TlFeO4C (Pbca)
functional: r2SCAN+U
unit-cell volume: 775.0 Å³
number of atoms in the cell: 56
volume per atom: 13.84 Å³

TaTe4 (tantalum tetratelluride) (P4/mcc)
functional: r2SCAN meta-GGA
unit cell volume (10 atoms): 302.9 Å³
volume per atom: 30.29 Å³

NbIrCo (P63/mmc)
functional: r2SCAN meta-GGA
cell volume: 82.98 Å³
number of formula units Z: 2

TiTe3 (titanium tritelluride) (P4/mmm)
functional: SCAN+rVV10
unit-cell volume: 112.4 Å³
number of atoms in the cell: 4
volume per atom: 28.10 Å³